First-principles data

PtMnSe2 (space group #164) by DFT-PBE => magnetic moment 0.00 μB/formula unit
Be5CN2 (space group P63mc) by DFT-r2SCAN => magnetic moment 0.00 μB/formula unit
Ir7CrMg8F48 (space group #148) by DFT-r2SCAN (remark: the magnetic order is undecided) => magnetic moment 5.00 μB/formula unit
Fe2Ni5 (space group C2/c) by DFT-r2SCAN => magnetic moment 9.59 μB/formula unit
BaCoSiO6 (space group P312) by LDA+U (remark: not the ground state) => magnetic moment 2.98 μB/formula unit
TbMn2Si2 (space group I4/mmm) by DFT-PBE (remark: 4f moments left out) => magnetic moment 0.00 μB/formula unit
MnAgF5 (space group #15) by DFT-r2SCAN => magnetic moment 3.00 μB/formula unit
PtLuGe (space group #62) by DFT-r2SCAN => magnetic moment 0.00 μB/formula unit
SnBa3S4 (space group #221) by r²SCAN+rVV10 => magnetic moment 0.00 μB/formula unit
beta-FeB by r²SCAN+rVV10 => magnetic moment 2.03 μB/formula unit
Hg2Ni3S2 (space group #166) by DFT-r2SCAN => magnetic moment 0.00 μB/formula unit
Nb2CsO4 (space group #25) by DFT-r2SCAN => magnetic moment 0.27 μB/formula unit